Simulation summary

Compound; Space group; Case; Method; Remark; Result
Ba2Pd2Bi; Immm; -; r2SCAN+rVV10; -; "wavelength of the dip in reflectivity 730 nm; reflectivity at the dip 37 %"
Cd2CuGaSe4; I-4; constrained to the CuCd2GaS4 lattice; HSE12s; without LO-TO splitting; ω_max(Γ) 305 cm-1
MAB phase AlB2Mn2; -; (151) surface plane; r2SCAN; -; specific surface energy 2.27 J/m2
Ge2La3Si2; C2/m; -; r2SCAN; -; "shear modulus μ 43.8 GPa; Young modulus 109 GPa; Poisson's ratio 0.24; mass density 5.85 g/cm³; bulk modulus 70.3 GPa; universal anisotropy 0.64"
PtS2Se4Ta2; C2/m; -; r2SCAN+rVV10; -; "interband imaginary permittivity ε″ at 3 eV 9.0; interband imaginary permittivity ε″ at 5 eV 10"
C2H10Cl2N2Pt; P4/mnc; -; r2SCAN+rVV10 shifted to the HSE06 gap; -; "n⊥c (λ = 589 nm) 1.87; refractive index along the c axis at 589 nm 1.93"
BiInMg2O6; R3; calculated at 300 K; r2SCAN; -; "frequency below which phonons contribute 50% of κL in 100 nm grains 81 cm-1; frequency below which phonons contribute 90% of κL in 100 nm grains 148 cm-1"
MnPt2; I41/amd; -; r2SCAN; -; "Mn root mean square displacement (1D RMSD) at 0 K 0.042 Å; Pt root mean square displacement (1D RMSD) at 0 K 0.029 Å"
Cl6KPbV; P312; -; r2SCAN+U+rVV10; -; "energy above the ground-state hull 48 meV per atom; mass density 3.21 g/cm³; ΔEf with SOC -1.562 eV/atom"
BaF7GaZn; P21/c; F vacancy, Wyck. 4e, frac. coords 0.02 0.52 0.73, defect's lowest-energy growth limit; r2SCAN with HSE06 band edges; further charges may be stable; "E_f(q = +1, EF = E_VBM) -3.81 eV; E_f(q = 0, EF = E_VBM) 1.93 eV; E_f(q = -1, EF = E_VBM) 6.84 eV"
FeNbTe3; P21/m; -; r2SCAN+rVV10; -; "sliding barrier ΔE_slide 4.49 meV/Å²; interlayer sliding barrier (at the harder gap if there are two) 4.49 meV/Å²"
HgO2PbTl2; P21/m; -; r2SCAN shifted to the HSE06 gap+SOC; -; "refractive index in the long-wavelength limit 3.05; high-frequency dielectric constant ε∞ 9.28; 589 nm refractive index 3.62; Δn(λ → ∞) 0.424; double refraction for 589 nm light 0.425; direct absorption onset at α = 1 μm⁻¹ 1.22 eV"
CrFeMo; Imma; -; r2SCAN; -; "Mo 4d PDOS at EF (states/eV/Mo atom) 1.07; Cr 3d PDOS at EF (states/eV/Cr atom) 0.95; Fe 3d PDOS at EF (states/eV/Fe atom) 0.86"
AgO4V; C2/c; -; r2SCAN; -; magnetic moment 0.00 Bohr magnetons per atom
BaBiCaO6P; R3; -; r2SCAN; -; static εr 47.4
Ca2Cu3InGa4; P-4m2; -; r2SCAN; -; ρλ product along the least favorable axis 17.1 ×10⁻¹⁶ Ω m²
Ga2Mg2O9Ti2; P-3c1; spin-paired calculation; r2SCAN+U+rVV10; -; average volume per atom 10.1 Å³/atom
Cu3Ga5La2; Ibam; -; r2SCAN; -; "5d orbital population per La atom (occupied states) 2.2; occupied La 5d band center relative to the Fermi level -2.26 eV; 4f orbital population per La atom (occupied states) 0.2; occupied La 4f band center relative to the Fermi level -1.70 eV; 3d orbital population per Cu atom (occupied states) 9.7; occupied Cu 3d band center relative to the Fermi level -3.24 eV"
C3Cr2N6; R-3c; -; r2SCAN; -; "shear modulus μ 48 GPa; Young modulus 125 GPa"
Ga6Mn6Sc; Imm2; -; r2SCAN; -; "principal EFG component Vzz at the Sc site 1.30 ×10²¹ V/m²; EFG asymmetry parameter η at the Sc site 0.43; absolute value of eQV_zz/h at the scandium nucleus 6.94 MHz; highest ν_NQR(Sc) 1.46 MHz"
O7Sc3V; C2221; electron transport; r2SCAN+SOC; -; "largest ratio of power factor to scattering time at 300 K 8.9 ×10¹⁰ W/(m K² s); largest ratio of power factor to scattering time at 600 K 19 ×10¹⁰ W/(m K² s); largest ratio of power factor to scattering time at 900 K 25 ×10¹⁰ W/(m K² s)"
B20 GaPd; -; p-type transport; r2SCAN+SOC; The undoped crystal's own electrons and holes change the coefficient by 10 μV/K or more up to 10²¹ per cm³ at 300 K, up to 10²¹ at 600 K and up to 10²¹ at 900 K, and the second set's often at heavier doping and lower temperature too. Those values hang on the overlap, and on giving electrons and holes the same relaxation time. HSE06 gives these bands no gap; "thermoelectric power (TEP) at 900 K with doping of 1e+18 per cubic centimetre 20 uV/K; thermoelectric power (TEP) at 900 K with doping of 1e+19 per cubic centimetre 20 uV/K; thermoelectric power (TEP) at 900 K with doping of 1e+20 per cubic centimetre 20 uV/K; thermoelectric power (TEP) at 900 K with doping of 1e+21 per cubic centimetre 21 uV/K"
BaCl10Eu2Sr2; I4/mmm; -; r2SCAN+rVV10 shifted to the HSE06 gap; -; "refractive index in the long-wavelength limit 1.69; high-frequency dielectric constant ε∞ 2.85; 589 nm refractive index 1.71; Δn(λ → ∞) 0.001; double refraction for 589 nm light 0.001; Abbe's number 43"
La2YO4; Fd-3m; -; r2SCAN; -; E_f -3.36 eV/atom